According to r²SCAN, the (100) surface of Mg3Ta2Al18 in Fd-3m (ending in Mg (out of MgAl4) over 4 Al) has a WF of 4.20 eV.

At the r²SCAN level, the (100) surface of GdPt4In in F-43m (ending in half a plane of Gd over 2 Pt) shows a WF of 3.63 eV.

At the r²SCAN level, the (100) Ba3Zn4Si2 surface in #12 (outermost layer half a layer of Ba, subsurface Zn and Si) shows a WF of 2.56 eV.

At the r²SCAN level, the (010) Ca3Zn surface in #62 (film thickness 14.9 Å) shows a WF of 2.65 eV.